Simulation summary

r2SCAN+rVV10 run on InOCl (space group Pmmn, no. 59), at T = 600 K finished: intragrain lattice thermal conductivity along a for a grain size of 100 nm = 3.6 W/(m·K), single-grain lattice thermal conductivity κ_l (b axis, 100 nm grain) = 3.3 W/(m·K), κ_L along c in a single 100 nm grain = 0.36 W/(m·K)